[r²SCANh] Cd12Ge17B8O58 (P-4): conventional cell volume (95 atoms) = 1046 Å³